manganese lithium cobalt silicide (Mn4LiCo7Si4) (#227), far pair by LDA -> density of states within about 0.4 eV of the Fermi energy 0.489 states/eV per atom, degree of spin polarisation around E_F 34.46 %, M_tot per cell 35.96 μB, highest spin moment of any atom 2.953 μB
hexagonal close-packed osmium by HSEsol -> incompressibility 478 GPa; vs experiment: bulk modulus 395 GPa (hexagonal, helium pressure medium, high-pressure X-ray diffraction)
ordered Si0.5Ge0.1Sn0.4 (#160), +0.5% biaxial strain in the (10-10) plane by PBEsol -> volume per atom 25.9 Å^3/atom
AlPoI (#14) by r2SCAN+rVV10 -> electric field gradient V_zz at I 45.5 ×10²¹ V/m², iodine electric field gradient (EFG) asymmetry parameter 0.07, I quadrupolar coupling magnitude 758 MHz, max. NQR freq. (I) 227 MHz
intermetallic La2RuSn4 (#38) by r2SCAN -> maximum ρλ over the transport axes 50.6 ×10⁻¹⁶ Ω m²
calcium aluminum tantalum oxide (CaAlTaO5) (#14) by r2SCAN -> electric field gradient V_zz at Ca 5.74 ×10²¹ V/m², calcium electric field gradient (EFG) asymmetry parameter 0.34, Ca quadrupolar coupling magnitude 5.67 MHz, max. NQR freq. (Ca) 1.20 MHz, electric field gradient V_zz at Al 0.88 ×10²¹ V/m², aluminum electric field gradient (EFG) asymmetry parameter 0.79
zinc gallium aluminum fluoride (ZnGaAlF6) (#149) by r2SCAN -> static dielectric constant ε_0 17.0
6H-Ba4Ta2O9 (#176), F substitutional on O, site 6h at 0.47 0.05 0.25, in the growth that favours it most by r2SCAN with HSE06 band edges -> formation energy at the VBM for charge state +1 -3.15 eV, formation energy at the VBM for charge state 0 1.28 eV, formation energy at the VBM for charge state -1 6.62 eV
Ta4Zr2C3 (P31m) by PBEsol -> E_form -0.61 eV/atom
intermetallic CsPd2Hg (#166) by r2SCAN -> E_form -0.21 eV/atom
RbPoO3 (#221) by r2SCAN -> O2 release energy 0.50 eV per molecule, mass of O2 liberated in step 1 per unit mass of starting material 2.3 %
P63/mmc YSF(0001) on R-3m CdCl2(0001) by r2SCAN+rVV10 with HSE06 band edges -> valence band step from CdCl2 to YSF 1.81 eV, conduction band step from CdCl2 to YSF 0.481 eV